Calculated properties

r2SCAN+rVV10 run on SbNS (P21/c, no. 14) finished: hole mass (along c) = 0.45 m_e, hole mass (along b) = 0.56 m_e, hole mass (normal to the bc plane) = 14 m_e
DFT (r2SCAN) run on CuNpF6 (P-1, no. 2) finished: hole mass (at 7° from the normal to the bc plane) = 2.9 m_e, hole mass (at 19° from c) = 14 m_e, hole mass (at 18° from b) = 19 m_e
DFT (r2SCAN) run on Sr2SnO4 (Cmce) finished: hole mass (along b) = 3.6 m_e, hole mass (along c) = 7.3 m_e, hole mass (along a) = 8.2 m_e
r2SCAN+rVV10 run on C10H10O3 (P-1, no. 2) finished: hole mass (at 3° from the normal to the bc plane) = 0.98 m_e, hole mass (at 21° from the normal to the ac plane) = 8.5 m_e
r2SCAN+rVV10 run on LiBaAlBi2 (I-4m2, no. 119) finished: hole mass (in the ab plane) = 1.2 m_e, hole mass (along c) = 0.052 m_e
r2SCAN+U run on CoAuO2 (R-3m, no. 166) finished: hole mass (in the ab plane) = 0.41 m_e, hole mass (along c) = 2.9 m_e
DFT (r2SCAN) run on CaIrAsO6 (P-31c, no. 163) finished: hole mass (in the ab plane) = 0.93 m_e
r2SCAN+rVV10 run on K2Ag2SnSe4 (P2/c, no. 13) finished: hole mass (normal to the ab plane) = 0.99 m_e, hole mass (along b) = 1.5 m_e, hole mass (along a) = 1.8 m_e